Computed values

We ran r²SCAN on NiPd5Al2 (space group #55) and found that its energy above hull is 55 meV/atom, its cohesive energy is 4.63 eV/atom, its states at Fermi level is 0.49 per eV per atom, its unenhanced Sommerfeld coefficient is 9.28 mJ/(mol K²) and its density is 9.56 g/cm³.
When WSb2O6 (space group #4) is calculated with r²SCAN, the vibrational entropy (50 K) is 19.8 J/(mol K), the vibrational entropy (100 K) is 59.4 J/(mol K), the vibrational entropy (200 K) is 136.8 J/(mol K), the vibrational entropy (298 K) is 199.8 J/(mol K), the vibrational entropy (600 K) is 333.9 J/(mol K) and the vibrational entropy (1000 K) is 443.7 J/(mol K).